According to r2SCAN+rVV10, ZnCuIr2Ba4 (No. 187) has an energy above the convex hull of 16 meV per atom, an E_coh of 3.95 eV atom⁻¹, a DOS at the Fermi level of 0.72 per eV per atom, a bare Sommerfeld coefficient of 13.52 mJ/(mol K²), a ρ_calc of 6.26 g cm⁻³ and a spin-orbit-corrected formation energy per atom of -0.195 eV atom⁻¹. At the PBEsol+DMFT level, WVN2 (P-6) shows a coefficient of the T-linear term in the electronic heat capacity of 5.528 mJ/(mol K²). According to r2SCAN, harmonic, Pd3Sc7H8 (No. 123) (element: H) has an upper-to-lower edge frequency ratio of the lowest phonon band gap (r2SCAN, 1 if no gap) of 3.13, a phonon zero-point energy computed with the r2SCAN functional of 110.8 meV per atom, a phonon entropy at 298 K calculated with r2SCAN of 342 J/(mol K), a r2SCAN H-projected mean phonon frequency ⟨ω⟩ of 1126 cm⁻¹, a H-sublattice mean force constant at the r2SCAN level of 76 N/m and an RMS displacement of H along one axis at 0 K (r2SCAN) of 0.1241 Å. Experiment gives CaH2 (Pnma) a standard entropy of 42 J/(mol K) (orthorhombic, 298 K). According to r2SCAN, harmonic, cotunnite-type CaH2 has an upper-to-lower edge frequency ratio of the lowest phonon band gap (r2SCAN, 1 if no gap) of 2.16, a phonon zero-point energy computed with the r2SCAN functional of 120.4 meV per atom and a phonon entropy at 298 K calculated with r2SCAN of 35.4 J/(mol K). According to DFT (r2SCAN), YCo2Sn2 (P21/m) has an energy above the convex hull of 161 meV per atom, an E_coh of 4.24 eV atom⁻¹, a DOS at the Fermi level of 0.49 per eV per atom, a bare Sommerfeld coefficient of 5.80 mJ/(mol K²), a ρ_calc of 7.64 g cm⁻³ and a spin-orbit-corrected formation energy per atom of -0.222 eV atom⁻¹. At the PBEsol+DMFT level, Sn2VTiS8 (No. 10) shows a coefficient of the T-linear term in the electronic heat capacity of 32.27 mJ/(mol K²). At the PBEsol+DMFT level, L21 AlCo2Ta shows a coefficient of the T-linear term in the electronic heat capacity of 19.424 mJ/(mol K²). Experimentally, Nb3MnS6 (P6322) has a density of 4.78 g/cm³ (X-ray). At the DFT (r2SCAN) level, Nb3MnS6 (No. 182) shows an energy above the convex hull of 0.0 meV per atom, an E_coh of 5.35 eV atom⁻¹, a DOS at the Fermi level of 0.33 per eV per atom, a bare Sommerfeld coefficient of 7.8 mJ/(mol K²) and a ρ_calc of 4.73 g cm⁻³. At the PBEsol+DMFT level, AgPdZr (No. 107) shows a coefficient of the T-linear term in the electronic heat capacity of 3.300 mJ/(mol K²). At the DFT (r2SCAN) level, Ba3PdSn2O9 (P-3m1) shows a heat capacity at 50 K and constant volume of 63 J/(mol K), a heat capacity at 100 K and constant volume of 165 J/(mol K), a heat capacity at 200 K and constant volume of 268 J/(mol K), a heat capacity at 298 K and constant volume of 314 J/(mol K), a heat capacity at 600 K and constant volume of 356 J/(mol K) and a heat capacity at 1000 K and constant volume of 368 J/(mol K). At the DFT (r2SCAN) level, Fe–Zr–B glass (76 at.% Fe, 11 at.% Zr and 13 at.% B) (remark: a learned potential made the glass) shows a S_vib at T = 300 K of 3.34 k_B per atom and a zero-point energy of 42.5 meV per atom. According to DFT (r2SCAN), GaAu6AgSr2 (No. 12) has an energy above the convex hull of 84 meV per atom, an E_coh of 3.46 eV atom⁻¹, a DOS at the Fermi level of 0.31 per eV per atom, a bare Sommerfeld coefficient of 7.4 mJ/(mol K²), a ρ_calc of 10.77 g cm⁻³ and a spin-orbit-corrected formation energy per atom of -0.482 eV atom⁻¹. According to DFT (r2SCAN), Ga3Ni2 (No. 164) has an energy above the convex hull of 0.0 meV per atom, an E_coh of 3.99 eV atom⁻¹, a DOS at the Fermi level of 0.26 per eV per atom, a bare Sommerfeld coefficient of 3.05 mJ/(mol K²) and a ρ_calc of 7.98 g cm⁻³. At the r2SCAN+U level, NiBa3Sb2O9 (No. 194) shows a heat capacity at 50 K and constant volume of 70 J/(mol K), a heat capacity at 100 K and constant volume of 158 J/(mol K), a heat capacity at 200 K and constant volume of 256 J/(mol K), a heat capacity at 298 K and constant volume of 304 J/(mol K), a heat capacity at 600 K and constant volume of 352 J/(mol K) and a heat capacity at 1000 K and constant volume of 366 J/(mol K). According to r2SCAN+rVV10, LaSeCl (No. 62) has a heat capacity at 50 K and constant volume of 26.4 J/(mol K), a heat capacity at 100 K and constant volume of 52.8 J/(mol K), a heat capacity at 200 K and constant volume of 67.8 J/(mol K), a heat capacity at 298 K and constant volume of 71.7 J/(mol K), a heat capacity at 600 K and constant volume of 74.1 J/(mol K) and a heat capacity at 1000 K and constant volume of 74.4 J/(mol K). At the DFT (r2SCAN) level, Mo2BiCsO8 (No. 147) shows a phonon contribution to the entropy (T = 50 K) of 82 J/(mol K), a phonon contribution to the entropy (T = 100 K) of 166 J/(mol K), a phonon contribution to the entropy (T = 200 K) of 289 J/(mol K), a phonon contribution to the entropy (T = 298 K) of 377 J/(mol K), a phonon contribution to the entropy (T = 600 K) of 557 J/(mol K) and a phonon contribution to the entropy (T = 1000 K) of 702 J/(mol K).